Simulation summary

AsSeSn4Te2 (P2/m) was studied in r2SCAN+rVV10, where its elastic tensor component C46 equals 18.7 GPa.
B3InO6 (C2) was studied in r2SCAN, where its elastic tensor component C46 equals -4.1 GPa.